DFT results

According to r2SCAN+rVV10 shifted to the HSE06 gap, RbOsOCl4 in C2/m, monoclinic has a theoretical onset above band gap of 0.01 eV, an onset of direct absorption at 10 per μm of 2.22 eV and an efficiency of an ideal solar cell 0.5 μm thick by direct absorption of 28.3 %.